Computed values

crystal  symmetry  method  result
Cs2 H4 Pd1  I4/mmm, No. 139  PBEsol  unit cell volume (14 atoms) 331.1 Å³
I2 In1 Tl1  R3̄m, No. 166  r2SCAN+rVV10  unit cell volume (hexagonal axes, Z = 3) 499.6 Å³
Zr6Ga2C  P21/c  r2SCAN  unit cell volume (Z = 2) 356.8 Å³
ordered ZnSe₀.₇₅S₀.₂₅  I4̄2m, No. 121  r2SCAN+rVV10  unit cell volume 345.8 Å³; number of atoms in the cell 16
CoAs  P63/mmc  PET-OMAD-S (machine-learned potential)  unit cell volume 53.20 Å³; number of formula units Z 2
Ag1 Ba1 Cd2 Si1  I4mm, No. 107  PET-OMAD-S (machine-learned potential)  unit cell volume (10 atoms) 238.5 Å³
Be5 C4 Sc2  P6₃/mmc, No. 194  r2SCAN  unit cell volume (Z = 2) 192.9 Å³
SrMoO3  Pnma  r2SCAN  unit cell volume (20 atoms) 252.8 Å³; volume per atom 12.64 Å³
TaNi12Si3  Im-3m  PBEsol  unit cell volume 344.6 Å³; number of atoms in the cell 32
Co2 Ga2 Sn1  P3̄m1, No. 164  r2SCAN  unit cell volume 73.85 Å³; number of atoms in the cell 5
Cr1 Rh1 Sn2  P3̄m1, No. 164  r2SCAN  unit cell volume (Z = 1) 82.28 Å³
alpha-Zr  -  RPBE  unit cell volume (2 atoms) 47.92 Å³